Simulation summary

Crystal, Symmetry, Functional, Result
orthorhombic CsMgAuS₂, "Cmme, #67", r2SCAN+rVV10, nearest-neighbour Au–S distance 2.33 angstrom; nearest-neighbour Mg–S distance 2.47 angstrom; nearest-neighbour Cs–S distance 3.51 angstrom
tetragonal WFe₄Pt₅, "P4/mmm, #123", r2SCAN, nearest-neighbour Fe–Pt distance 2.68 angstrom; shortest W–W bond length 2.74 angstrom
rhombohedral NaCeSe₂, "R3̄m, #166", r2SCAN+rVV10, nearest-neighbour Ce–Se distance 2.98 angstrom; nearest-neighbour Na–Se distance 3.05 angstrom
SrAcCrO4, I4mm, r2SCAN+U, nearest-neighbour Cr–O distance 1.96 angstrom; nearest-neighbour Ac–O distance 2.47 angstrom; nearest-neighbour Sr–O distance 2.52 angstrom
triclinic Pd₈CuAu₃, "P1, #1", r2SCAN, nearest-neighbour Cu–Au distance 2.71 angstrom; shortest Pd–Pd bond length 2.71 angstrom
triclinic C₁₇H₁₈N₂OS, "P1̄, #2", r2SCAN+rVV10, nearest-neighbour H–N distance 1.02 angstrom; nearest-neighbour C–H distance 1.08 angstrom; nearest-neighbour C–O distance 1.23 angstrom; nearest-neighbour C–N distance 1.33 angstrom; shortest C–C bond length 1.38 angstrom; nearest-neighbour C–S distance 1.68 angstrom
orthorhombic Ni₅Au, "Cmmm, #65", r2SCAN, shortest Ni–Ni bond length 2.43 angstrom; nearest-neighbour Ni–Au distance 2.55 angstrom
triclinic Mn₃O₅, "P1̄, #2", r2SCAN+U, nearest-neighbour Mn–O distance 1.86 angstrom
rhombohedral BaBe₂VF₈, "R3̄, #148", r2SCAN+U, nearest-neighbour Be–F distance 1.54 angstrom; nearest-neighbour V–F distance 2.09 angstrom; nearest-neighbour Ba–F distance 2.83 angstrom
NbWAl6, P4/mmm, r2SCAN, shortest Al–Al bond length 2.70 angstrom; nearest-neighbour Nb–Al distance 2.70 angstrom; nearest-neighbour W–Al distance 2.70 angstrom
cubic Sc₁₂Co₆Pt, "Im3̄, #204", r2SCAN, shortest Co–Co bond length 2.15 angstrom; nearest-neighbour Sc–Co distance 2.49 angstrom; nearest-neighbour Sc–Pt distance 3.10 angstrom
tetragonal Mg₂Co₅PtB₂, "P4/mbm, #127", r2SCAN, nearest-neighbour Co–B distance 2.01 angstrom; nearest-neighbour Co–Pt distance 2.55 angstrom; nearest-neighbour Mg–B distance 2.57 angstrom
monoclinic LiTa₂H₆, "C2/m, #12", r2SCAN, nearest-neighbour Ta–H distance 1.83 angstrom; nearest-neighbour Li–H distance 1.99 angstrom
Co5AlO8, R-3m, r2SCAN+U, nearest-neighbour Al–O distance 1.90 angstrom; nearest-neighbour Co–O distance 1.92 angstrom
CaAu5Ga, I-4m2, r2SCAN, nearest-neighbour Au–Ga distance 2.64 angstrom; shortest Au–Au bond length 2.80 angstrom; nearest-neighbour Ca–Au distance 3.05 angstrom
RaCeBr4, C2/c, r2SCAN+U, nearest-neighbour Ce–Br distance 3.15 angstrom; nearest-neighbour Ra–Br distance 3.40 angstrom